Calculated properties

According to r2SCAN+rVV10 with HSE06 band edges, a Sr atom occupying a K lattice site in cubic potassium antimonide (8c position, (x, y, z) = (0.25, 0.25, 0.25), growth chemical potentials minimizing the defect's E_form) has a formation energy with Fermi level in mid gap of -0.23 eV.
At the DFT (r2SCAN) level, Sn4La3Ba2 [P21/c] shows a net spin moment (with spin-orbit coupling) of 0.93 μB per formula unit.
According to DFT (r2SCAN), NiSc3 [Pnma] has a plasma frequency of 1.97 eV, a rms Fermi velocity of 1.68 ×10⁵ m/s, a resistivity times mean free path of 22.9 ×10⁻¹⁶ Ω m², a lowest plasma frequency of 1.73 eV, a highest plasma frequency of 2.11 eV and a resistivity times mean free path along best axis of 20.1 ×10⁻¹⁶ Ω m².
According to hybrid DFT (HSE06), SrSiF6 (strontium hexafluorosilicate) [R-3] has a calculated least direct gap of 10.10 eV.
According to hybrid DFT (HSE06), VAg2F6 [P42/mnm] has a calculated band gap of 2.88 eV.
According to DFT (r2SCAN), PdSrP [P-6m2] has a volume of 22.1 Å³/atom.
At the r2SCAN+rVV10 level, AlIn4AgSe8 [P-42m] (at T = 600 K) shows a cubic forces at classical thermal displacements percent of harmonic of 28, a four phonon percent of heat carrying phonons scattering of 37 and a tunnelling percent of conductivity of 20.
At the DFT (r2SCAN) level, LaYIrGa [Amm2] shows a mean Bader basin volume (La) of 23.7 Å³, a mean Bader basin volume (Y) of 17.2 Å³, a mean Bader basin volume (Ir) of 31.5 Å³ and a mean Bader basin volume (Ga) of 24.5 Å³.
At the r2SCAN+U level, CoSrF4 [Ama2] shows a mean Bader charge (Sr) of 1.76 e, a mean Bader charge (Co) of 1.53 e and a mean Bader charge (F) of -0.82 e.
At the HSE12 level, ordered V2Mo0.5W0.5Ni [Cmmm] (remark: doubtful: the cells may be in different spin or electronic states, so their differences needn't come from the stated change) shows a volume of 13.0 Å³/atom.
According to r2SCAN+U+rVV10, ordered TiI2.5Br0.5 [Amm2] has an electron mass (along b) of 1.8 m_e, an electron mass (along c) of 5.0 m_e and an electron mass (along a) of 12 m_e.
At the DFT (r2SCAN) level, Cu4KS3 [P4/mmm] shows a mean Bader charge (K) of 0.83 e, a mean Bader charge (Cu) of 0.51 e and a mean Bader charge (S) of -0.96 e.
According to r2SCAN+rVV10 shifted to the HSE06 gap, ordered Ba0.5Ca0.5Te [I41/amd] has a refractive index at 589 nm (across c) of 2.58 and a refractive index at 589 nm (along c) of 2.59.
At the DFT (r2SCAN) level, Nb2InF11 [Ibam] (remark: has imaginary modes) shows an electronic permittivity of 2.53, a refractive index of 1.59, a birefringence of 0.059, a reflectance below the gap of 0.052, an electronic polarisability of 20.4 Å³ per formula unit and a highest polar longitudinal frequency of 709 cm-1.
According to RPBE, the (100) surface of ZrTaSb [I4/mmm] (slab: large) has an adsorption energy of H by RPBE of -1.103 eV.
At the evGW0 from r2SCAN level, SrZrO3 [Pnma] shows a least direct gap by evGW0 of 6.21 eV.
According to DFT (r2SCAN), LaCa3H8 [Pm-3m] (wavelength: 633, thickness: 10) has a least plasma energy over polarisations of 2.68 eV, a ratio of the second-greatest to the greatest of the three principal plasma energies of 1, a width of the clear window above the lowest plasmon of 0.58 eV, a reflectance at 633 nm of 8 %, a plasmonic quality −ε1/ε2 at 633 nm of 0.00 and a lightness L* of 31.
At the r2SCAN+rVV10 level, AlLa3Se2 [Immm] shows a permittivity at 633 nm (ε1) of -0.61 and a permittivity at 633 nm (ε2) of 9.3.
According to DFT-PBEsol, TaB [Cmcm] (+1.6% biaxial strain in the (001) plane, other dimensions held) has a lowest optical phonon at the zone centre (negative if imaginary) of 159.1 cm⁻¹.
According to hybrid DFT (HSE06), ordered In0.5Al0.5Te [R3m] has a density of states within about 0.2 eV of the Fermi level of 0.147 states/eV per atom.
According to DFT (r2SCAN), AlIr2Zr2 [Immm] has a states at the Fermi level of 0.69 per eV per atom.
At the DFT (r2SCAN) level, GaVRu2 [P4/mmm] shows a states at the Fermi level per eV per atom of its element (Ru 4d) of 0.28, a states at the Fermi level per eV per atom of its element (V 3d) of 1.16, a states at the Fermi level per eV per atom of its element (Ga 4s) of 0.019 and a states at the Fermi level per eV per atom of its element (Ga 4p) of 0.046.
At the DFT (r2SCAN) level, AlIn2As3 [C2221] shows a density of 5.043 g/cm³, a mean distance to the nearest neighbour of 2.524 Å, a lattice constant a of 5.964 Å, a lattice constant b of 17.85 Å, a lattice constant c of 5.957 Å and a mean distance from the As site to its 4 nearest neighbours of 2.582 Å.
According to r2SCAN+rVV10 with HSE06 band edges, the WSSe/ZrSSe vdW heterojunction (remark: this method failed a lab check: barrier for holes) has a hole barrier from the lower sheet into the upper of -1.05 eV.
At the DFT (r2SCAN) level, IrTi3Hf2 [P63/mmc] shows a calculated band gap with spin-orbit coupling of 0.00 eV.
According to DFT (r2SCAN), CaCuGeO4·H2O [P21/c] has an energy above hull of 0.0 meV/atom, a cohesive energy of 4.62 eV/atom and a density of 3.86 g/cm³.
At the DFT (r2SCAN) level, Bi2PdFeHf2 [I-42d] shows a calculated least direct gap slope with log volume of -8.75 eV and a hydrostatic bulk modulus of 128 GPa.
At the hybrid DFT (HSE06) level, PuLi12N6 [R-3] shows a calculated band gap of 2.16 eV.
At the the RPA on formation and cohesion (on r2SCAN's orbitals) level, B6As [R-3m] shows a formation energy by the RPA of -0.22 eV per atom and a cohesive energy by the RPA of 5.41 eV per atom.
At the DFT (r2SCAN) level, Ga2AlPSe3 [Cm] shows a calculated band gap of 0.96 eV.
At the DFT (r2SCAN) level, PtHoAs [P63/mmc] shows a superconducting temperature at other mu star without 4f moments (0.10) of 0.14 K and a superconducting temperature at other mu star without 4f moments (0.16) of 0.00 K.
At the r2SCAN+rVV10 with HSE06 band edges level, cubic barium fluoride (110) deposited on hexagonal lithium peroxide (11-20) shows a valence offset (film less substrate) of -3.39 eV and a conduction offset (film less substrate) of 1.08 eV.